compound & symmetry & theory & result \\
\hline
MgBe$_{2}$SeS$_{2}$ & Cc & r2SCAN+D4 & unit cell volume (24 atoms) 424.7 Å³; volume per atom 17.70 Å³ \\
CdZn$_{5}$Se$_{4}$Te$_{2}$ & P31m & HSE06 & unit cell volume (12 atoms) 311.3 Å³ \\
ScPt$_{5}$Ga$_{2}$ & I4/mmm & PET-OMAD-S (machine-learned potential) & unit cell volume (16 atoms) 240.0 Å³ \\
Hf3Zr2TiN6 & C2/m & PBEsol & unit cell volume (24 atoms) 269.3 Å³ \\
AlSbO$_{3}$ & Pcca & r2SCAN+rVV10 & unit cell volume (Z = 4) 252.2 Å³; volume per atom 12.61 Å³ \\
ThNi$_{3}$Pt$_{2}$ & Cmmm & r2SCAN & unit cell volume (Z = 2) 186.8 Å³; volume per atom 15.57 Å³ \\
FrCuSb$_{2}$S$_{4}$ & C2/c & r2SCAN+rVV10 & unit cell volume (Z = 4) 889.3 Å³ \\
BaRuH$_{8}$ & P4/nnc & r2SCAN & unit cell volume (Z = 2) 208.6 Å³ \\
Nb$_{2}$CN & R$\bar{3}$m & SevenNet-l3i5 (machine-learned potential) & unit cell volume (hexagonal axes) 269.5 Å³; number of atoms in the cell 24 \\
K4Ce3InS8 & R-3m & r2SCAN+rVV10 & unit cell volume (hexagonal axes, Z = 3) 1294 Å³ \\
KBa4Sr3Bi3Te3 & P21/m & r2SCAN+rVV10 & unit cell volume (Z = 2) 1184 Å³ \\
Sc$_{2}$MgPd$_{4}$Ga & P4/mmm & r2SCAN & unit cell volume 131.0 Å³; number of formula units Z 1 \\
Ta$_{2}$Mn & I4/mmm & vdW-DF-cx & unit cell volume 91.66 Å³; number of formula units Z 2 \\
Ca$_{6}$PdAu$_{5}$ & Cmmm & PBEsol & unit cell volume (Z = 2) 538.3 Å³; volume per atom 22.43 Å³ \\
Rb$_{2}$Pd$_{3}$Se$_{4}$ & Fddd & PET-MAD-S 1.6 (machine-learned potential) & unit cell volume (72 atoms) 1965 Å³; volume per atom 27.30 Å³ \\
zinc-blende gallium(III) nitride & F$\bar{4}$3m & GFN1-xTB (tight binding) & unit cell volume (8 atoms) 103.3 Å³; volume per atom 12.91 Å³ \\